With r2SCAN+rVV10, we obtain for P6/mmm LaCu2(0001) on R-3c Al2O3(0001) (remark: this method failed a lab check: work of separation) a work of separation of 1.68 J/m². With DFT (r2SCAN), we obtain for Heusler ErPd2In a bulk modulus of 120 GPa.